Ca2Cu2SiGe (space group P-6m2) by PBEsol → unit cell volume 117.5 Å³, number of formula units Z 1
InGa3AlSb5 (space group Imm2) by PBE → unit cell volume (20 atoms) 626.3 Å³, volume per atom 31.31 Å³
Ge3Si7 (space group Imm2) by PET-MAD-S 1.6 (machine-learned potential) → cell volume V 417.8 Å³, number of formula units Z 2, volume per atom 20.89 Å³
Ta4MoCN4 (space group Amm2) by r²SCAN+rVV10 → cell volume 212.8 Å³, number of atoms in the cell 20
YSb (space group Immm) by LDA → unit cell volume 111.2 Å³, number of formula units Z 2
ICl (space group P21/c) by r²SCAN+D3(BJ) → conventional cell volume (Z = 8) 550.0 Å³
CsCl-type MnHg (space group Pm-3m) by r2SCAN → cell volume V 36.50 Å³, number of formula units Z 1
Pb2Sb2Te3S2 (space group Cm) by PBEsol → volume of the unit cell (18 atoms) 562.0 Å³
InGa3P3Sb (space group P3m1) by r2SCAN → cell volume 189.5 Å³, number of atoms in the cell 8
CsScHf2O6 (space group Amm2) by PBE → cell volume (20 atoms) 290.5 Å³
Ga3B3As4P2 (space group P3m1) by r2SCAN → unit-cell volume 208.1 Å³, number of atoms in the cell 12
C14H18CoN12O8 (space group P-1) by r²SCAN+rVV10 → cell volume V (53 atoms) 518.9 Å³
TaNbRu4Ir2 (space group I4/mmm) by PBEsol → conventional cell volume 230.3 Å³, number of formula units Z 2
marcasite-type NiSe2 (space group Pnnm) by r²SCAN+rVV10 → conventional cell volume 110.1 Å³, number of formula units Z 2
Co2In2Ge (space group P-3m1) by HSE06 → unit-cell volume (Z = 1) 78.37 Å³, volume per atom 15.67 Å³
ordered Ta0.25Nb0.75O2 (space group Cmmm) by PBEsol → unit cell volume 279.9 Å³, number of atoms in the cell 24, volume per atom 11.66 Å³
Ti4CN (space group P21/c) by r2SCAN → unit cell volume (Z = 2) 152.3 Å³
NbAg8 (space group I4/mmm) by PBEsol → volume of the conventional unit cell (Z = 2) 302.9 Å³
PdCu4Sb (space group F-43m) by r2SCAN → volume of the unit cell (Z = 4) 330.9 Å³
MgZr6CdAl2 (space group Cmmm) by r2SCAN → cell volume 422.0 Å³, number of formula units Z 2
Ta3Pd2 (space group I4/mmm) by PBEsol → unit cell volume 163.9 Å³, number of atoms in the cell 10, volume per atom 16.39 Å³
C15 ScIr2 (space group Fd-3m) by MS2 → unit cell volume 393.1 Å³, number of formula units Z 8, volume per atom 16.38 Å³
Zr4Ti2NbN7 (space group R-3m) by MACE-MPA-0 (machine-learned potential) → volume of the unit cell (hexagonal axes, 42 atoms) 473.4 Å³
NaAuC2 (space group P4/mmm) by r²SCAN+D3(BJ) → cell volume V (Z = 1) 70.03 Å³
PbHg4Se5 (space group I-4m2) by vdW-DF3-opt2 → conventional cell volume (20 atoms) 633.8 Å³, volume per atom 31.69 Å³
Fr2RbScBr6 (space group Fm-3m) by r²SCAN+rVV10 → unit cell volume (40 atoms) 1568 Å³
La3Mg4In4 (space group Immm) by r2SCAN → conventional cell volume (Z = 2) 602.8 Å³
CsLiMgS2 (space group C2/m) by HISS → cell volume V (20 atoms) 497.2 Å³, volume per atom 24.86 Å³
AgAl (space group P-6m2) by PBEsol → unit cell volume (Z = 1) 32.36 Å³
LaSeO3F (space group P21/m) by PBEsol → volume of the unit cell (Z = 2) 229.4 Å³
tetragonal perovskite SrSnO3 by rigid-ion Morse (force field) → unit cell volume (Z = 4) 267.6 Å³
ZrTa3Sn2 (space group Fmm2) by PET-OMAD-S (machine-learned potential) → unit cell volume (Z = 4) 476.1 Å³, volume per atom 19.84 Å³